DFT results

Q: What does DFT (r2SCAN) give for tetragonal RbCaRh4SiP3 [I4/mmm]?
A: The net moment per formula unit is 0.00 μB.

Q: What does PBE+U give for monoclinic Bi2CrNiO6 [C2/c] (remark: another spin order may be lower)?
A: The net magnetic moment is 4.0 μB/formula unit.

Q: What does r2SCAN+U+rVV10 give for monoclinic FeNF2 [C2/m]?
A: The net magnetic moment is 4.0 μB per formula unit.

Q: What does DFT (r2SCAN) give for AuO [P21/c]?
A: The net magnetic moment is 0.00 μB/formula unit.

Q: What does hybrid DFT (HSE06) give for low-temperature orthorhombic La2NiO4 (remark: doubtful: the run may have ended in a false, metastable or unconverged electronic or spin state; other calculations of this phase find no net moment)?
A: The magnetic moment per formula unit is 0.55 μB.

Task: estimate the DFT (r2SCAN) result for hexagonal YHTe [P-6m2].
Answer: total spin moment per formula unit 0.00 μB

Task: estimate the DFT (r2SCAN) result for rhombohedral La2Pd6B [R-3m].
Answer: net magnetic moment 0.00 μB/formula unit

Q: What does DFT (r2SCAN) give for hexagonal AgTiO(BO3) [P-6]?
A: The magnetic moment per formula unit is 0.00 μB.

Task: estimate the r2SCAN+rVV10 result for orthorhombic CsKBiAs [P212121].
Answer: magnetic moment 0.00 μB per formula unit

Task: estimate the rev-vdW-DF2 result for monoclinic ZrTiTe4 [P2/m].
Answer: magnetic moment 0.00 μB per formula unit

Task: estimate the r2SCAN+rVV10 result for CsHf6Te2 [I4/mmm].
Answer: total magnetic moment 0.00 μB per formula unit

Q: What does DFT (r2SCAN) give for orthorhombic La2CuGa [Amm2]?
A: The magnetic moment is 0.00 μB/formula unit.

Q: What does DFT (r2SCAN) give for BaNbF6 [R-3m]?
A: The magnetic moment is 1.00 μB/formula unit.

Q: What does DFT-LDA give for cubic ZrV [Pm-3m] (remark: other calculations of this phase find no net moment)?
A: The net magnetic moment is 0.91 μB/formula unit.

Q: What does r2SCAN+SOC give for Gd4PtHg2Ga [Pmmm] (remark: another spin order may be lower)?
A: The total magnetic moment is 29.22 μB per formula unit.

Task: estimate the DFT (r2SCAN) result for monoclinic PtSi15C16 [Cm].
Answer: magnetic moment 0.00 μB per formula unit